Calculations on orthorhombic europium orthosilicate with r²SCAN yield a magnetization M of 2.00 μ_B/atom. Experimentally, it has a saturation moment per atom of 1.71 μB (orthorhombic, powder, 0 K).
With PBEsol, we obtain for InMoO4F (C2/m, no. 12) (under an applied pressure of 1.5 GPa) an average high-frequency dielectric constant of 3.215 and a mean long-wavelength refractive index of 1.793.
Calculations on sodium neptunium plutonium selenide (Na3NpPu2Se6) (C2/m, no. 12) with r2SCAN+rVV10 yield a magnetization M of 1.17 μ_B/atom.
With r²SCAN, we obtain for lanthanum gold carbide (La5Au2C2) (Pbam, no. 55) a stiffness coefficient c11 of 56.9 GPa, a stiffness coefficient c12 of 39.8 GPa, a stiffness coefficient c13 of 39.9 GPa, a stiffness coefficient c22 of 76.3 GPa, a stiffness coefficient c23 of 37.0 GPa and a stiffness coefficient c33 of 96.5 GPa.
Calculations on NiCo(TeO3)2 (C2) with r2SCAN+U yield a T_Curie of 40 K, a mean-field transition temperature TMF of 70 K, a Curie-Weiss temperature θCW of -85 K, an energy width of the spin-wave spectrum of 21 meV, a spin-wave stiffness of 123 meV Å² and a micromagnetic exchange stiffness of 0.34 pJ/m.
Calculations on intermetallic Pd5PtCu2 (Pbam, no. 55) with r²SCAN yield a 4d-projected local density of states at the Fermi level per eV per palladium atom of 1.14, a 5d-projected local density of states at the Fermi level per eV per platinum atom of 1.28 and a 3d-projected local density of states at the Fermi level per eV per copper atom of 0.16.
With HSE06, we obtain for iron vanadium oxide (FeV2O6) (C2/c, no. 15) a largest unsigned sphere-projected magnetic moment among iron sites of 3.45 Bohr magnetons.
With HSE06, we obtain for Si replacing As (Si_As) in barium strontium arsenide (Ba2SrAs4) (Fdd2, no. 43) (Wyckoff site 16b, x = 0.08, y = 0, z = 0.01) a (+/0) level relative to the valence band maximum of 0.28 eV, a (+/0) level's depth below the conduction band minimum of 0.90 eV, a (0/−) level relative to the valence band maximum of 0.75 eV and a (0/−) level's depth below the conduction band minimum of 0.43 eV.
With r²SCAN, we obtain for famatinite-type Cu3AsSe4 ((110) in-plane biaxial strain of +1.5%) a density of states within about 0.2 eV of the Fermi energy of 0.290 states/eV per atom, a strain energy per atom of 3.209 meV atom⁻¹ and a mean in-plane stress σ∥ (positive = tensile) of 1.633 GPa.
Calculations on K2Na3P3O10 (C2/c) with r²SCAN yield an incompressibility of 42 GPa.
Calculations on intermetallic V5MoCr4 (P4/mmm, no. 123) with r²SCAN yield a density of electronic states at εF of 0.89 per eV per atom.
With r2SCAN with HSE06 band edges, we obtain for Al replacing Zn (Al_Zn) in ZnGa2O4 (zinc gallate) (Imma, no. 74) (at the allowed chemical potentials that minimize its formation energy) (remark: further charges may be stable) a formation energy E_f of the defect with charge +1 for a Fermi level at the top of the valence band of -2.96 eV.